{"compound": "InGaAsP", "space_group": "Cc", "method": "r2SCAN+rVV10", "B0 [GPa]": 73}
{"compound": "Fe3GeTe2", "space_group": "P63/mmc", "method": "DFT-r2SCAN", "E_f [eV/atom]": -0.07}
{"compound": "AlFe₄Ti", "space_group": "No. 216", "method": "DFT-r2SCAN", "free-carrier plasma energy without interband screening [eV]": 3.63, "lowest plasmon frequency [eV]": 16.61, "−ε′/ε″ (633 nm)": 0.08, "total solar absorptance of an opaque surface [%]": 39, "luminous transmittance of a 10 nm thick film [%]": 20, "mean imaginary part of the interband dielectric function from 800 to 2500 nm": 50}
{"compound": "AuZnCuO₄", "space_group": "No. 74", "method": "r2SCAN+U", "electric field gradient (EFG) Vzz at copper nuclei [×10²¹ V/m²]": -14.9, "asymmetry parameter of the electric field gradient at Cu": 0.15, "magnitude of the Cu quadrupole coupling constant [MHz]": 79.4, "highest nuclear quadrupole resonance frequency of copper [MHz]": 39.8, "electric field gradient (EFG) Vzz at zinc nuclei [×10²¹ V/m²]": 1.57, "asymmetry parameter of the electric field gradient at Zn": 0.42}
{"compound": "Ca2LaSi4", "space_group": "Immm", "method": "DFT-r2SCAN", "E_f [eV/atom]": -0.65}
{"compound": "ZrY₄Sb₅", "space_group": "No. 139", "method": "r2SCAN+rVV10", "bare plasma frequency ωpl [eV]": 2.78, "r.m.s. Fermi speed [×10⁵ m/s]": 5.74, "bulk resistivity × electron mean free path [×10⁻¹⁶ Ω m²]": 37.6, "lowest plasma frequency ωp [eV]": 2.16, "highest plasma frequency ωp in any direction [eV]": 3.04, "ρ0λ along the best axis [×10⁻¹⁶ Ω m²]": 32.2}
{"compound": "hexagonal Y2O2S", "space_group": "P-3m1", "system": "Cr on Y's site", "method": "r2SCAN with HSE06 band edges", "number of unpaired spins in charge state +2": 1, "number of unpaired spins in charge state +1": 2, "number of unpaired spins in charge state 0": 3, "number of unpaired spins in charge state -1": 4, "number of unpaired spins in charge state -2": 3}
{"compound": "SrBaOTe", "space_group": "No. 129", "method": "r2SCAN+rVV10", "mh* (ab plane) [m_0]": 7.4, "c-axis hole effective mass [m_0]": 0.31}
{"compound": "K2TlAsCl6", "space_group": "R3", "system": "-0.8% biaxial strain in the (11-20) plane", "method": "DFT-r2SCAN", "lowest Γ-point phonon frequency excluding acoustic modes (imaginary reported as negative) [cm⁻¹]": 42.92}
{"compound": "wurtzite indium(III) phosphide", "space_group": "No. 186", "system": "at a temperature of 600 K", "method": "r2SCAN+rVV10", "median mean free path of heat carriers [nm]": 200, "median group velocity of heat-carrying phonons [km s⁻¹]": 2.4, "κ-weighted median phonon relaxation time [ps]": 94}
{"compound": "PO₂", "space_group": "No. 204", "method": "rVV10", "lowest Γ-point phonon frequency excluding acoustic modes (imaginary reported as negative) [cm⁻¹]": 64.50}
{"compound": "C₂₂H₁₈N₄O₆S₂", "space_group": "No. 14", "system": "uniaxial ε_[100] = +1.5%, ε⊥ = 0", "method": "DFT (LDA)", "calculated VBM–CBM gap [eV]": 1.48}